Calculated properties

| Compound | Symmetry | Functional | Elastic constant C46 [GPa] |
|---|---|---|---|
| PdTiTe4 | P2/m | r2SCAN+rVV10 | -9.4 |